compound & space group & case & functional & substitution energy E_sub [eV] \\
\hline
InCdSbTe & R3m, no. 160 & As replacing Sb (As_Sb), 1 in 7 & DFT (PBEsol) & -0.2 \\